First-principles data

Au₂CuSn₃ (P6₃22), (112̄0)-oriented surface, 3.7 Å slab by hybrid DFT (HSE06) (remark: doubtful: it includes the strain energy of another functional's geometry) => E_surf 0.54 J m⁻²
La₂Al₂Ge₃ (C2/m), (001)-oriented surface by r²SCAN+rVV10 => E_surf 0.99 J m⁻²
ZrTi₃Mn₈ (P3m1), (112̄2)-oriented surface, treated as non-magnetic by DFT (PBEsol) => E_surf 3.12 J m⁻²
Hg₄TeS₃ (Pmn2₁), (100)-oriented surface by r²SCAN+rVV10 => E_surf 0.25 J m⁻²
V₂Mo (I4/mmm), (102)-oriented surface by DFT (r2SCAN) => E_surf 2.88 J m⁻²
Nb₄As₃Se (P6̄m2), (213̄0)-oriented surface by DFT (r2SCAN) => E_surf 1.87 J m⁻²
uranyl molybdate (P2₁/c), (100)-oriented surface by DFT (r2SCAN) => E_surf 0.37 J m⁻²
ZnGa₂Te₂Se₂ (C2), (001)-oriented surface by r²SCAN+rVV10 => E_surf 0.57 J m⁻²
ThCr2Si2-type BaZn₂P₂, (101)-oriented surface, terminated by P over Zn by DFT (r2SCAN) => E_surf 0.72 J m⁻²
Mg₄Cd₁₂Te₁₅Se (R3m), (101̄1)-oriented surface by DFT (r2SCAN) => E_surf 0.30 J m⁻²
GdBiO₄ (C2/c), (110)-oriented surface, terminated by O over Bi by DFT (r2SCAN) => E_surf 1.14 J m⁻²
Ba2Zn4Mn2As2Te5 (I-4m2), (118) surface by r²SCAN+rVV10 (remark: perhaps lowered by a distortion) => E_surf 0.78 J m⁻²
Ag₂BiO₃ (Pnn2), (101)-oriented surface by DFT (r2SCAN) => E_surf 0.62 J m⁻²
Ir₃₂In₁₅SiB₃₂ (C2/m), (111̄)-oriented surface by DFT (r2SCAN) => E_surf 1.31 J m⁻²
HoWO₄Br (P1̄), (100)-oriented surface by DFT (r2SCAN) (remark: perhaps lowered by a distortion) => E_surf 0.71 J m⁻²
SrAuGa (Imm2), (010) surface by DFT (r2SCAN) => E_surf 0.90 J m⁻²